Computed values

| crystal | symmetry | theory | remark | result |
|---|---|---|---|---|
| CaLaMnSnO₆ | P1 | r2SCAN+U and HSE06 | signs depend on the cell's orientation | e31 0.02 C m⁻²; e32 -0.05 C m⁻²; e33 0.00 C m⁻²; e34 0.00 C m⁻²; e35 -0.17 C m⁻²; e36 -0.07 C m⁻² |
| C₂H₁₄Mn₂N₂O₁₀P₂ | P1 | r2SCAN+U+rVV10 and HSE06 | signs depend on the cell's orientation | e11 -0.03 C m⁻²; e12 -0.35 C m⁻²; e13 -0.18 C m⁻²; e14 0.05 C m⁻²; e15 -0.05 C m⁻²; e16 -0.19 C m⁻² |
| FeInTeO₆ | P4₂nm | r2SCAN+U and HSE06 | signs depend on the cell's orientation | e15 -0.16 C m⁻²; e31 -0.02 C m⁻²; e33 0.04 C m⁻² |
| Ag₄CdSi₂S₇ | Cc | r²SCAN | signs depend on the cell's orientation | e11 -0.02 C m⁻²; e12 -0.19 C m⁻²; e13 0.24 C m⁻²; e15 0.16 C m⁻²; e24 -0.16 C m⁻²; e26 -0.16 C m⁻² |
| Li₂CuSb | F4̄3m | r²SCAN | signs depend on the cell's orientation | e14 -0.61 C m⁻² |
| SrCaZnBi₂ | Cmc2₁ | r2SCAN+rVV10 and r2SCAN | signs depend on the cell's orientation | e15 0.11 C m⁻²; e24 0.22 C m⁻²; e31 0.36 C m⁻²; e32 0.54 C m⁻²; e33 -0.81 C m⁻² |
| B₃AsO₆ | C2 | r²SCAN | signs depend on the cell's orientation | e14 0.37 C m⁻²; e16 -0.67 C m⁻²; e21 -0.54 C m⁻²; e22 -0.40 C m⁻²; e23 -0.33 C m⁻²; e25 0.12 C m⁻² |
| TiV₃O₉ | Cc | r2SCAN+U and HSE06 | signs depend on the cell's orientation | e31 -0.31 C m⁻²; e32 -0.14 C m⁻²; e33 0.23 C m⁻²; e35 0.14 C m⁻² |